DFT results

1. Hf2MnPt9 [P4/mmm], no spin: r2SCAN (remark: doubtful: it includes the strain energy of another functional's geometry) energy referenced to the solution from a ferromagnetic initial guess 3324 meV per Mn atom